Q: What does r2SCAN+rVV10 give for FePb3SeTe3 (R3m) (remark: not the ground state)?
A: The largest local magnetic moment (spin contribution) is 3.496 Bohr magnetons.

Q: What does DFT-r2SCAN give for a phosphorus atom occupying an oxygen lattice site (P_O) (2-fold site) in NaCdVO4 (Cmcm) (1 of 16 replaced) (remark: doubtful: the result may have an error that comes from the set-up or the analysis)?
A: The largest local magnetic moment (spin contribution) is 0.456 Bohr magnetons.